Simulation summary

According to r2SCAN+rVV10, Ba2ZnAsP (Pmmn) has a rate of change of the band gap with pressure of -12.4 meV/GPa, a computed change in band gap per unit volumetric strain of 0.54 eV, a computed direct band gap deformation potential ∂E_g,dir/∂ln V of -0.02 eV and a bulk modulus B of 43.6 GPa.